HSE06+SOC gives holes in rhombohedral BiScTe3 [R3m] a thermopower at 600 K for a doping level of 1e+18 cm⁻³ of 15 μV K⁻¹, a thermopower at 600 K for a doping level of 1e+19 cm⁻³ of 89 μV K⁻¹ and a thermopower at 600 K for a doping level of 1e+20 cm⁻³ of 122 μV K⁻¹.

r²SCAN+SOC predicts that holes in orthorhombic Ca2BiVO6 [Cmc2_1] has a thermopower at 600 K for a doping level of 1e+18 cm⁻³ of 754 μV K⁻¹, a thermopower at 600 K for a doping level of 1e+19 cm⁻³ of 555 μV K⁻¹, a thermopower at 600 K for a doping level of 1e+20 cm⁻³ of 356 μV K⁻¹ and a thermopower at 600 K for a doping level of 1e+21 cm⁻³ of 155 μV K⁻¹.

r²SCAN+SOC predicts that holes in Ca4MgSi2N6 [Fddd] has a thermopower at 600 K for a doping level of 1e+18 cm⁻³ of 727 μV K⁻¹, a thermopower at 600 K for a doping level of 1e+19 cm⁻³ of 528 μV K⁻¹, a thermopower at 600 K for a doping level of 1e+20 cm⁻³ of 330 μV K⁻¹ and a thermopower at 600 K for a doping level of 1e+21 cm⁻³ of 132 μV K⁻¹.

r²SCAN+SOC gives holes in AgHgSbSe2 [P21/m] (remark: The undoped crystal's own electrons and holes change the coefficient by 10 μV/K or more up to 10¹⁸ per cm³ at 300 K, up to 10¹⁹ at 600 K and up to 10²⁰ at 900 K, and the second set's often at heavier doping and lower temperature too. Those values, of which some even have their sign reversed, hang on the gap, and on giving electrons and holes the same relaxation time. r2SCAN usually makes a gap too narrow. HSE06 gives these bands a gap of 0.33 eV) a thermopower at 600 K for a doping level of 1e+19 cm⁻³ of 124 μV K⁻¹, a thermopower at 600 K for a doping level of 1e+20 cm⁻³ of 186 μV K⁻¹ and a thermopower at 600 K for a doping level of 1e+21 cm⁻³ of 93 μV K⁻¹.

HSE06+SOC predicts that electrons in SrZnPF [P4/nmm] has a thermopower at 600 K for a doping level of 1e+18 cm⁻³ of -470 μV K⁻¹, a thermopower at 600 K for a doping level of 1e+19 cm⁻³ of -275 μV K⁻¹ and a thermopower at 600 K for a doping level of 1e+20 cm⁻³ of -106 μV K⁻¹.

r²SCAN+SOC gives n-type conduction in tetragonal Ca5Sb3F [I4/mcm] (remark: The undoped crystal's own electrons and holes change the coefficient by 10 μV/K or more up to 10¹⁸ per cm³ at 600 K and up to 10¹⁹ at 900 K, and the second set's often at heavier doping and lower temperature too. Those values hang on the gap, and on giving electrons and holes the same relaxation time. r2SCAN usually makes a gap too narrow. HSE06 gives these bands a gap of 0.81 eV) a thermopower at 600 K for a doping level of 1e+18 cm⁻³ of -599 μV K⁻¹, a thermopower at 600 K for a doping level of 1e+19 cm⁻³ of -424 μV K⁻¹, a thermopower at 600 K for a doping level of 1e+20 cm⁻³ of -234 μV K⁻¹ and a thermopower at 600 K for a doping level of 1e+21 cm⁻³ of -80 μV K⁻¹.

r²SCAN+SOC gives n-type conduction in monoclinic NbCl4 (niobium(IV) chloride) [C2/m] (remark: The undoped crystal's own electrons and holes change the coefficient by 10 μV/K or more up to 10¹⁸ per cm³ at 900 K, and the second set's often at heavier doping and lower temperature too. Those values hang on the gap, and on giving electrons and holes the same relaxation time. r2SCAN usually makes a gap too narrow. HSE06 gives these bands a gap of 2.02 eV) a thermopower at 600 K for a doping level of 1e+18 cm⁻³ of -714 μV K⁻¹, a thermopower at 600 K for a doping level of 1e+19 cm⁻³ of -516 μV K⁻¹, a thermopower at 600 K for a doping level of 1e+20 cm⁻³ of -319 μV K⁻¹ and a thermopower at 600 K for a doping level of 1e+21 cm⁻³ of -130 μV K⁻¹.

HSE06+SOC predicts that n-type conduction in orthorhombic Ca3Ga4O9 [Cmm2] has a thermopower at 600 K for a doping level of 1e+18 cm⁻³ of -460 μV K⁻¹, a thermopower at 600 K for a doping level of 1e+19 cm⁻³ of -266 μV K⁻¹ and a thermopower at 600 K for a doping level of 1e+20 cm⁻³ of -102 μV K⁻¹.

HSE06+SOC gives n-type conduction in orthorhombic In2S3 (indium sulphide) [Cmc2_1] a thermopower at 600 K for a doping level of 1e+18 cm⁻³ of -370 μV K⁻¹, a thermopower at 600 K for a doping level of 1e+19 cm⁻³ of -183 μV K⁻¹ and a thermopower at 600 K for a doping level of 1e+20 cm⁻³ of -55 μV K⁻¹.

HSE06+SOC predicts that holes in tetragonal BiMgO2F [P4mm] has a thermopower at 600 K for a doping level of 1e+18 cm⁻³ of 796 μV K⁻¹, a thermopower at 600 K for a doping level of 1e+19 cm⁻³ of 598 μV K⁻¹, a thermopower at 600 K for a doping level of 1e+20 cm⁻³ of 400 μV K⁻¹ and a thermopower at 600 K for a doping level of 1e+21 cm⁻³ of 208 μV K⁻¹.

r²SCAN+SOC gives n-type conduction in triclinic Na4TeO5 [P-1] a thermopower at 600 K for a doping level of 1e+18 cm⁻³ of -486 μV K⁻¹, a thermopower at 600 K for a doping level of 1e+19 cm⁻³ of -290 μV K⁻¹ and a thermopower at 600 K for a doping level of 1e+20 cm⁻³ of -119 μV K⁻¹.

HSE06+SOC predicts that n-type conduction in tetragonal CaAg2O4 [I4_1/a] has a thermopower at 600 K for a doping level of 1e+18 cm⁻³ of -655 μV K⁻¹, a thermopower at 600 K for a doping level of 1e+19 cm⁻³ of -457 μV K⁻¹, a thermopower at 600 K for a doping level of 1e+20 cm⁻³ of -262 μV K⁻¹ and a thermopower at 600 K for a doping level of 1e+21 cm⁻³ of -96 μV K⁻¹.

HSE06+SOC predicts that holes in rhombohedral BaGa2Sb2O7 [R32] has a thermopower at 600 K for a doping level of 1e+18 cm⁻³ of 679 μV K⁻¹, a thermopower at 600 K for a doping level of 1e+19 cm⁻³ of 482 μV K⁻¹, a thermopower at 600 K for a doping level of 1e+20 cm⁻³ of 290 μV K⁻¹ and a thermopower at 600 K for a doping level of 1e+21 cm⁻³ of 137 μV K⁻¹.

HSE06+SOC predicts that holes in Zn2TiF8 [C2/m] has a thermopower at 600 K for a doping level of 1e+18 cm⁻³ of 826 μV K⁻¹, a thermopower at 600 K for a doping level of 1e+19 cm⁻³ of 628 μV K⁻¹, a thermopower at 600 K for a doping level of 1e+20 cm⁻³ of 430 μV K⁻¹ and a thermopower at 600 K for a doping level of 1e+21 cm⁻³ of 232 μV K⁻¹.

r²SCAN+SOC gives n-type conduction in alpha-niobium oxide phosphate a thermopower at 600 K for a doping level of 1e+18 cm⁻³ of -804 μV K⁻¹, a thermopower at 600 K for a doping level of 1e+19 cm⁻³ of -606 μV K⁻¹, a thermopower at 600 K for a doping level of 1e+20 cm⁻³ of -409 μV K⁻¹ and a thermopower at 600 K for a doping level of 1e+21 cm⁻³ of -219 μV K⁻¹.

r²SCAN+SOC gives n-type conduction in antifluorite dirubidium selenide [Fm-3m] a thermopower at 600 K for a doping level of 1e+18 cm⁻³ of -443 μV K⁻¹, a thermopower at 600 K for a doping level of 1e+19 cm⁻³ of -249 μV K⁻¹ and a thermopower at 600 K for a doping level of 1e+20 cm⁻³ of -91 μV K⁻¹.

r²SCAN+SOC predicts that n-type conduction in trigonal GaSiO3 [P-31m] has a thermopower at 600 K for a doping level of 1e+18 cm⁻³ of -480 μV K⁻¹, a thermopower at 600 K for a doping level of 1e+19 cm⁻³ of -286 μV K⁻¹, a thermopower at 600 K for a doping level of 1e+20 cm⁻³ of -129 μV K⁻¹ and a thermopower at 600 K for a doping level of 1e+21 cm⁻³ of -96 μV K⁻¹.

r²SCAN+SOC gives n-type conduction in claudetite (diarsenic trioxide) [P2_1/c] a thermopower at 600 K for a doping level of 1e+18 cm⁻³ of -643 μV K⁻¹, a thermopower at 600 K for a doping level of 1e+19 cm⁻³ of -445 μV K⁻¹, a thermopower at 600 K for a doping level of 1e+20 cm⁻³ of -253 μV K⁻¹ and a thermopower at 600 K for a doping level of 1e+21 cm⁻³ of -98 μV K⁻¹.

HSE06+SOC gives n-type conduction in monoclinic Ba3Ag2S4 [C2/m] a thermopower at 600 K for a doping level of 1e+18 cm⁻³ of -505 μV K⁻¹, a thermopower at 600 K for a doping level of 1e+19 cm⁻³ of -315 μV K⁻¹, a thermopower at 600 K for a doping level of 1e+20 cm⁻³ of -170 μV K⁻¹ and a thermopower at 600 K for a doping level of 1e+21 cm⁻³ of -49 μV K⁻¹.

HSE06+SOC predicts that holes in NaAuO2 [Cmcm] has a thermopower at 600 K for a doping level of 1e+18 cm⁻³ of 745 μV K⁻¹, a thermopower at 600 K for a doping level of 1e+19 cm⁻³ of 547 μV K⁻¹, a thermopower at 600 K for a doping level of 1e+20 cm⁻³ of 352 μV K⁻¹ and a thermopower at 600 K for a doping level of 1e+21 cm⁻³ of 177 μV K⁻¹.

HSE06+SOC predicts that n-type conduction in scheelite-type barium molybdate(VI) has a thermopower at 600 K for a doping level of 1e+18 cm⁻³ of -793 μV K⁻¹, a thermopower at 600 K for a doping level of 1e+19 cm⁻³ of -595 μV K⁻¹, a thermopower at 600 K for a doping level of 1e+20 cm⁻³ of -398 μV K⁻¹ and a thermopower at 600 K for a doping level of 1e+21 cm⁻³ of -207 μV K⁻¹.

HSE06+SOC gives n-type conduction in triclinic C4H14CaN2O7 [P-1] a thermopower at 600 K for a doping level of 1e+18 cm⁻³ of -710 μV K⁻¹, a thermopower at 600 K for a doping level of 1e+19 cm⁻³ of -512 μV K⁻¹, a thermopower at 600 K for a doping level of 1e+20 cm⁻³ of -312 μV K⁻¹ and a thermopower at 600 K for a doping level of 1e+21 cm⁻³ of -106 μV K⁻¹.

r²SCAN+SOC predicts that n-type conduction in beta-boric oxide [Cmc2_1] has a thermopower at 600 K for a doping level of 1e+18 cm⁻³ of -533 μV K⁻¹, a thermopower at 600 K for a doping level of 1e+19 cm⁻³ of -337 μV K⁻¹, a thermopower at 600 K for a doping level of 1e+20 cm⁻³ of -163 μV K⁻¹ and a thermopower at 600 K for a doping level of 1e+21 cm⁻³ of -109 μV K⁻¹.

r²SCAN+SOC gives n-type conduction in orthorhombic Ba2YGeS5 [Cmc2_1] (remark: The undoped crystal's own electrons and holes change the coefficient by 10 μV/K or more up to 10²⁰ per cm³ at 300 K, up to 10²¹ at 600 K and up to 10²¹ at 900 K, and the second set's often at heavier doping and lower temperature too. Those values, of which some even have their sign reversed, hang on the overlap, and on giving electrons and holes the same relaxation time. r2SCAN can close a real gap. HSE06 gives these bands no gap) a thermopower at 600 K for a doping level of 1e+18 cm⁻³ of 0 μV K⁻¹, a thermopower at 600 K for a doping level of 1e+19 cm⁻³ of 0 μV K⁻¹, a thermopower at 600 K for a doping level of 1e+20 cm⁻³ of 1 μV K⁻¹ and a thermopower at 600 K for a doping level of 1e+21 cm⁻³ of 3 μV K⁻¹.